Crystal, Space group, Theory, Result
MgBe2N2, P-3m1, PET-OMAD-S (machine-learned potential), unit-cell volume 37.95 Å³; number of formula units Z 1
ordered Ba0.5Sr0.5, "P-6m2, no. 187", PET-OMat-S (machine-learned potential), unit cell volume 118.0 Å³; number of atoms in the cell 2